First-principles data

Task: estimate the r²SCAN result for CrPtLi₄O₆ (C2, No. 5).
Answer: effective mass of electrons 4.80 m_e

Q: What does MS1 give for Na₂CsH₂F (Immm, No. 71)?
A: The effective mass of electrons is 0.56 m_e.

Q: What does optB88-vdW give for LaHI₂ (P6₃/mmc, No. 194)?
A: The effective mass of electrons is 1.50 m_e.

Q: What does r²SCAN+U give for CoPtSbO6 (P42nm)?
A: The effective mass of electrons is 19.00 m_e.

Task: estimate the r²SCAN result for MnLi₄Si₂S₇ (Cc, No. 9).
Answer: effective mass of electrons 26.00 m_e

Task: estimate the HSE06 result for AuIrS₄ (P2/m, No. 10).
Answer: effective mass of electrons 0.47 m_e

Q: What does r²SCAN+rVV10 give for NaKSe (Pnma, No. 62)?
A: The effective mass of electrons is 0.27 m_e.

Q: What does r²SCAN give for scheelite-type lithium yttrium molybdate (I4̄, No. 82)?
A: The effective mass of electrons is 3.00 m_e.

Q: What does r²SCAN give for stannous sulfate (P2₁/c, No. 14)?
A: The effective mass of electrons is 0.95 m_e.

Task: estimate the r²SCAN result for RuAgF₆ (F4̄3m, No. 216).
Answer: effective mass of electrons 8.10 m_e

Q: What does HSE06 give for Ga₂CdS₃Se (P1, No. 1)?
A: The effective mass of electrons is 0.21 m_e.

Task: estimate the r²SCAN result for Ta₂Ba₅O₁₀ (Cmc2₁, No. 36).
Answer: effective mass of electrons 0.93 m_e

Task: estimate the r²SCAN result for UAc₂O₆ (Immm, No. 71).
Answer: effective mass of electrons 5.40 m_e

Q: What does r²SCAN give for AlCuF₅ (Immm, No. 71)?
A: The effective mass of electrons is 14.00 m_e.

Q: What does vdW-DF2 give for InNaRb₂I₄ (P2/m, No. 10)?
A: The effective mass of electrons is 0.56 m_e.

Q: What does r²SCAN+rVV10 give for C₆H₁₀Cl₂N₂ (C2/c, No. 15)?
A: The effective mass of electrons is 6.30 m_e.